DFT results

Mg6Ir2Au (P-3m1)
functional: HSEsol
cell volume: 148.9 Å³
number of atoms in the cell: 9

Li₃TaS₄ (I4̄2m)
functional: r2SCAN meta-GGA
unit-cell volume: 347.7 Å³
number of formula units Z: 2

ScAlN₂ (P3m1)
functional: PET-MAD-S 1.6+D3(BJ) (machine-learned potential)
conventional cell volume: 49.01 Å³
number of formula units Z: 1
volume per atom: 12.25 Å³

InTaSe2 (P-6m2)
functional: r2SCAN meta-GGA
cell volume: 95.68 Å³
number of formula units Z: 1

NaBi₅O₈ (P1̄)
functional: HSE06 hybrid DFT
unit cell volume (Z = 2): 527.8 Å³
volume per atom: 18.85 Å³

Ag₉Cu (Pmmm)
functional: HSE06 hybrid DFT
volume of the unit cell (Z = 1): 172.2 Å³
volume per atom: 17.22 Å³

TaWCo3 (Cc)
functional: EAM (force field)
remark: doubtful: it relaxed to a cell whose proportions differ from the given one's by over 8%
cell volume: 263.8 Å³
number of formula units Z: 4

SnCuO₂ (P4mm)
functional: optB88-vdW
volume of the conventional unit cell: 62.68 Å³
number of formula units Z: 1

Na5VO4(SO4) (P21)
functional: r2SCAN meta-GGA
cell volume (30 atoms): 440.4 Å³

Zr₆RuGa₂ (P6̄2m)
functional: GGA-PBEsol
volume of the conventional unit cell (9 atoms): 176.6 Å³

alpha-GeTe
functional: GGA-PBE
cell volume V (hexagonal axes, Z = 3): 176.1 Å³

MgCoO₂ (P3m1)
functional: DFT-LDA
cell volume: 45.06 Å³
number of formula units Z: 1